Computed values

Ca2BiI (P4/mmm) by DFT-PBEsol => unit-cell volume 131.5 Å³, number of atoms in the cell 4, volume per atom 32.88 Å³
orthorhombic BaFe₂S₄ (Fddd) by DFT-r2SCAN => unit cell volume (Z = 32) 5591 Å³, volume per atom 24.96 Å³
Ga4PSb3 (P-43m) by PBEsol+D3(BJ) => volume of the unit cell (8 atoms) 204.5 Å³
monoclinic Ca₃Zn₅Ge (C2/m) by DFT-r2SCAN => conventional cell volume (36 atoms) 740.5 Å³